Calculated properties

In3BiTe4 in I4/mmm was studied in PET-OMat-S (machine-learned potential), where its volume of the unit cell (16 atoms) equals 524.7 Å³.
vanadium monophosphide in P-6m2 was studied in DFT (r2SCAN), where its volume of the unit cell (2 atoms) equals 26.50 Å³.
Within DFT (r2SCAN), Fe3InTe3 in P2_1/m is found to have a volume of the unit cell of 325.5 Å³ and a number of atoms in the cell of 14.
SrYF5 in P-1 was studied in PET-MAD-S 1.6 (machine-learned potential), where its volume of the unit cell equals 117.6 Å³, its number of formula units Z equals 1 and its volume per atom equals 16.80 Å³.
Mo2S3Se in P2_1/m was studied in PET-OMat-S+D3(BJ) (machine-learned potential), where its volume of the unit cell equals 216.9 Å³ and its number of atoms in the cell equals 12.
Within DFT (r2SCAN), rhombohedral dichromium trisulfide is found to have a volume of the unit cell (hexagonal axes, Z = 6) of 516.6 Å³ and a volume per atom of 17.22 Å³.
CuPS3 in C2/m was studied in DFT (r2SCAN), where its volume of the unit cell equals 426.2 Å³ and its number of formula units Z equals 4.
Within r2SCANh, LiSrN in Pnma is found to have a volume of the unit cell of 197.3 Å³ and a number of formula units Z of 4.
CsCuF3 in Cmcm was studied in DFT (r2SCAN), where its volume of the unit cell (20 atoms) equals 356.4 Å³.
ScRuN in P3 was studied in DFT (r2SCAN), where its volume of the unit cell equals 880.6 Å³ and its number of atoms in the cell equals 72.
Within DFT (r2SCAN), Sc2InYN4 in C2/m is found to have a volume of the unit cell of 201.2 Å³, a number of formula units Z of 2 and a volume per atom of 12.58 Å³.
Within r2SCAN+rVV10, Cs2TlWBr6 in Fm-3m is found to have a volume of the unit cell (40 atoms) of 1459 Å³ and a volume per atom of 36.48 Å³.
Within DFT (PBE), RbLuS2 in R-3m is found to have a volume of the unit cell (hexagonal axes) of 318.7 Å³ and a number of atoms in the cell of 12.
Within DFT (PBEsol), InSc3O6 in Cm is found to have a volume of the unit cell of 245.7 Å³ and a number of formula units Z of 2.
Pb2Ca2SbBiS in I4mm was studied in DFT (r2SCAN), where its volume of the unit cell equals 454.0 Å³ and its number of formula units Z equals 2.
Within DFT (PBEsol), MgCdHf2Ti2O10 in Cm is found to have a volume of the unit cell of 408.0 Å³, a number of formula units Z of 2 and a volume per atom of 12.75 Å³.